First-principles data

When orthorhombic BaRh5Sb2 (space group #71) is calculated with r2SCAN meta-GGA, the mean Bader charge (Ba) is 1.25 e, the mean Bader charge (Rh) is -0.42 e and the mean Bader charge (Sb) is 0.44 e.
When tetragonal Zr3Pd12Ag (space group #123) is calculated with r2SCAN meta-GGA, the bulk modulus is 173 GPa.
We ran r2SCAN meta-GGA on triclinic AgSO4 (space group #2) and found that its Curie Weiss temperature is -226 K.
When Sc2SnP (space group Cmcm) is calculated with r2SCAN meta-GGA, the bulk modulus is 84 GPa.
We ran r2SCAN meta-GGA on the (21-31) surface of Sc3GaO6 (space group R-3) and found that its surface energy is 1.40 J/m2.
When tetragonal TiCoNiGe (space group #119) is calculated with r2SCAN meta-GGA, the shear modulus is 75.7 GPa, the Young's modulus is 200 GPa, the Poisson ratio is 0.32, the density is 8.00 g/cm³, the hydrostatic bulk modulus is 186 GPa and the universal anisotropy index is 0.83.
When Cu2Ga2O5 (space group P-1) is calculated with r2SCAN meta-GGA, the calculated band gap is 0.53 eV.
When Ba2GeO3 (space group Pnma) is calculated with r2SCAN meta-GGA, the volume is 19.4 Å³/atom.
When CaAgCuSi2 (space group F222) is calculated with r2SCAN+D3(BJ), the density of states within about 0.4 eV of the Fermi level is 0.296 states/eV per atom.
We ran r2SCAN meta-GGA on monoclinic SrY3Ir (space group #11) and found that its plasma frequency is 2.05 eV, its rms Fermi velocity is 2.49 ×10⁵ m/s, its resistivity times mean free path is 31.5 ×10⁻¹⁶ Ω m², its lowest plasma frequency is 1.49 eV, its highest plasma frequency is 2.48 eV and its resistivity times mean free path along best axis is 21.9 ×10⁻¹⁶ Ω m².
We ran r2SCAN meta-GGA on hexagonal Pm(OH)3 (space group #176) and found that its nearest neighbours (O–H) is 0.96 Å and its nearest neighbours (Pm–O) is 2.49 Å.
When electrons as charge carriers in monoclinic Hg2ZnTe3 (space group #9) is calculated with HSE06 + SOC, the Seebeck coefficient at 600 K (doping 1e+18 per cm³) is -194 μV/K and the Seebeck coefficient at 600 K (doping 1e+19 per cm³) is -77 μV/K.